{"compound": "Ba2TmNbO6", "space_group": "Fm-3m", "system": "O vacancy", "method": "DD-RSH-CAM", "remark": "further charges may be stable; 4f levels left out", "(2+/+) thermodynamic transition level above the valence band edge [eV]": 4.09, "(2+/+) thermodynamic transition level below the conduction band edge [eV]": 1.53, "(+/0) thermodynamic transition level above the valence band edge [eV]": 4.87, "(+/0) thermodynamic transition level below the conduction band edge [eV]": 0.75}
{"compound": "Cr1 O6 Pd1 Ti1", "space_group": "No. 102", "method": "HSE06 hybrid DFT", "calculated smallest direct gap [eV]": 1.95, "calculated E_g^SOC [eV]": 1.94}